At the r²SCAN level, scheelite-type CaMoO4 (space group I41/a) shows a C_v(50 K) of 17.4 J/(mol K), a C_v(100 K) of 51.6 J/(mol K), a C_v(200 K) of 91.8 J/(mol K), a C_v(298 K) of 112.2 J/(mol K), a C_v(600 K) of 136.8 J/(mol K) and a C_v(1000 K) of 144.6 J/(mol K). When it is measured, the heat capacity is 114.2 J/(mol K) (296.43 K).

At the r²SCAN level, C4A3 (Ca4Al6O13) (space group I-43m) shows a C_v(50 K) of 53 J/(mol K), a C_v(100 K) of 154 J/(mol K), a C_v(200 K) of 304 J/(mol K), a C_v(298 K) of 398 J/(mol K), a C_v(600 K) of 513 J/(mol K) and a C_v(1000 K) of 550 J/(mol K).

At the r²SCAN+rVV10 level, Cu3NbTe2Se2 (space group Cmm2) shows a C_v(50 K) of 69.6 J/(mol K), a C_v(100 K) of 136.0 J/(mol K), a C_v(200 K) of 178.4 J/(mol K), a C_v(298 K) of 189.6 J/(mol K), a C_v(600 K) of 196.8 J/(mol K) and a C_v(1000 K) of 198.4 J/(mol K).

At the r²SCAN+rVV10 level, Nb2NiSe2S4 (space group C2/m) shows a C_v(50 K) of 41.4 J/(mol K), a C_v(100 K) of 107.1 J/(mol K), a C_v(200 K) of 176.4 J/(mol K), a C_v(298 K) of 200.7 J/(mol K), a C_v(600 K) of 217.8 J/(mol K) and a C_v(1000 K) of 222.3 J/(mol K).

According to r²SCAN, Ti3O3N2 (space group Cmc21) has a C_v(50 K) of 12.0 J/(mol K), a C_v(100 K) of 47.2 J/(mol K), a C_v(200 K) of 108.8 J/(mol K), a C_v(298 K) of 144.0 J/(mol K), a C_v(600 K) of 181.6 J/(mol K) and a C_v(1000 K) of 192.8 J/(mol K).

At the r²SCAN level, CaPO3 (space group P2_1/c) shows a C_v(50 K) of 13.5 J/(mol K), a C_v(100 K) of 38.5 J/(mol K), a C_v(200 K) of 69.5 J/(mol K), a C_v(298 K) of 86.5 J/(mol K), a C_v(600 K) of 109.5 J/(mol K) and a C_v(1000 K) of 118.5 J/(mol K).

At the r²SCAN level, HgZnS2 (space group Pna2_1) shows a C_v(50 K) of 34.0 J/(mol K), a C_v(100 K) of 59.2 J/(mol K), a C_v(200 K) of 84.4 J/(mol K), a C_v(298 K) of 92.0 J/(mol K), a C_v(600 K) of 97.6 J/(mol K) and a C_v(1000 K) of 99.2 J/(mol K).

According to r²SCAN+rVV10, ethylenediammonium tetrachlorocadmate (C2H10CdCl4N2) (space group P2_1/c) has a C_v(50 K) of 72 J/(mol K), a C_v(100 K) of 137 J/(mol K), a C_v(200 K) of 188 J/(mol K), a C_v(298 K) of 217 J/(mol K), a C_v(600 K) of 296 J/(mol K) and a C_v(1000 K) of 365 J/(mol K).

At the r²SCAN level, InAl2F9 (space group P321) shows a C_v(50 K) of 34 J/(mol K), a C_v(100 K) of 96 J/(mol K), a C_v(200 K) of 186 J/(mol K), a C_v(298 K) of 233 J/(mol K), a C_v(600 K) of 280 J/(mol K) and a C_v(1000 K) of 292 J/(mol K).

At the r²SCAN level, digallium trisulfide (Ga2S3) (space group Imm2) shows a C_v(50 K) of 28.0 J/(mol K), a C_v(100 K) of 60.5 J/(mol K), a C_v(200 K) of 97.0 J/(mol K), a C_v(298 K) of 110.5 J/(mol K), a C_v(600 K) of 121.0 J/(mol K) and a C_v(1000 K) of 123.5 J/(mol K). In the lab, Ga2S3 (Cc) shows a heat capacity of 25 cal/(mol K) (298 K).

According to r²SCAN, CaPdP2O7 (space group Imma) has a C_v(50 K) of 29 J/(mol K), a C_v(100 K) of 75 J/(mol K), a C_v(200 K) of 140 J/(mol K), a C_v(298 K) of 180 J/(mol K), a C_v(600 K) of 238 J/(mol K) and a C_v(1000 K) of 260 J/(mol K).

At the r²SCAN+rVV10 level, Mn2VSe6 (space group C2/m) shows a C_v(50 K) of 66.6 J/(mol K), a C_v(100 K) of 145.8 J/(mol K), a C_v(200 K) of 198.0 J/(mol K), a C_v(298 K) of 212.4 J/(mol K), a C_v(600 K) of 221.4 J/(mol K) and a C_v(1000 K) of 223.2 J/(mol K).

At the r²SCAN+rVV10 level, AgSb2TeSe3 (space group R-3m) shows a C_v(50 K) of 94.5 J/(mol K), a C_v(100 K) of 142.8 J/(mol K), a C_v(200 K) of 165.2 J/(mol K), a C_v(298 K) of 170.1 J/(mol K), a C_v(600 K) of 173.6 J/(mol K) and a C_v(1000 K) of 174.3 J/(mol K).

According to r²SCAN, Sc3Hf5N8 (space group R-3m) has a C_v(50 K) of 43 J/(mol K), a C_v(100 K) of 123 J/(mol K), a C_v(200 K) of 243 J/(mol K), a C_v(298 K) of 309 J/(mol K), a C_v(600 K) of 373 J/(mol K) and a C_v(1000 K) of 389 J/(mol K).

At the r²SCAN level, CsRe(H3PO4)(HPO4)2 (space group P-1) shows a C_v(50 K) of 75 J/(mol K), a C_v(100 K) of 139 J/(mol K), a C_v(200 K) of 233 J/(mol K), a C_v(298 K) of 304 J/(mol K), a C_v(600 K) of 422 J/(mol K) and a C_v(1000 K) of 482 J/(mol K).

At the r²SCAN level, CaCu2O3 (space group Pmmn) shows a C_v(50 K) of 19.8 J/(mol K), a C_v(100 K) of 54.6 J/(mol K), a C_v(200 K) of 100.8 J/(mol K), a C_v(298 K) of 121.8 J/(mol K), a C_v(600 K) of 141.6 J/(mol K) and a C_v(1000 K) of 146.4 J/(mol K).

According to r²SCAN+rVV10, AgCu2TaSe4 (space group P-42m) has a C_v(50 K) of 72.0 J/(mol K), a C_v(100 K) of 136.0 J/(mol K), a C_v(200 K) of 178.4 J/(mol K), a C_v(298 K) of 189.6 J/(mol K), a C_v(600 K) of 196.8 J/(mol K) and a C_v(1000 K) of 198.4 J/(mol K).

At the r²SCAN level, Ba2Mg2B2TeO10 (space group Cmce) shows a C_v(50 K) of 48 J/(mol K), a C_v(100 K) of 122 J/(mol K), a C_v(200 K) of 233 J/(mol K), a C_v(298 K) of 296 J/(mol K), a C_v(600 K) of 374 J/(mol K) and a C_v(1000 K) of 403 J/(mol K).

At the r²SCAN level, Ag2Zn2TeO6 (space group C2/m) shows a C_v(50 K) of 55 J/(mol K), a C_v(100 K) of 107 J/(mol K), a C_v(200 K) of 179 J/(mol K), a C_v(298 K) of 218 J/(mol K), a C_v(600 K) of 257 J/(mol K) and a C_v(1000 K) of 268 J/(mol K).

According to r²SCAN+rVV10, ZrTe4 (space group P4/mcc) has a C_v(50 K) of 58.5 J/(mol K), a C_v(100 K) of 98.0 J/(mol K), a C_v(200 K) of 117.0 J/(mol K), a C_v(298 K) of 121.0 J/(mol K), a C_v(600 K) of 124.0 J/(mol K) and a C_v(1000 K) of 124.5 J/(mol K).

At the r²SCAN level, actinium oxybromide (AcOBr) (space group P4/nmm) shows a C_v(50 K) of 27.3 J/(mol K), a C_v(100 K) of 46.5 J/(mol K), a C_v(200 K) of 62.4 J/(mol K), a C_v(298 K) of 68.4 J/(mol K), a C_v(600 K) of 72.9 J/(mol K) and a C_v(1000 K) of 74.1 J/(mol K).

At the r²SCAN level, Ca4Al2Si2O11 (space group C2) shows a C_v(50 K) of 34 J/(mol K), a C_v(100 K) of 125 J/(mol K), a C_v(200 K) of 260 J/(mol K), a C_v(298 K) of 336 J/(mol K), a C_v(600 K) of 426 J/(mol K) and a C_v(1000 K) of 454 J/(mol K).

At the r²SCAN+rVV10 level, Ba2P7I (space group P2_1/m) shows a C_v(50 K) of 81 J/(mol K), a C_v(100 K) of 135 J/(mol K), a C_v(200 K) of 195 J/(mol K), a C_v(298 K) of 220 J/(mol K), a C_v(600 K) of 241 J/(mol K) and a C_v(1000 K) of 246 J/(mol K).

At the r²SCAN+U level, BiNi2FeO6 (space group R3) shows a C_v(50 K) of 22 J/(mol K), a C_v(100 K) of 73 J/(mol K), a C_v(200 K) of 155 J/(mol K), a C_v(298 K) of 196 J/(mol K), a C_v(600 K) of 234 J/(mol K) and a C_v(1000 K) of 244 J/(mol K).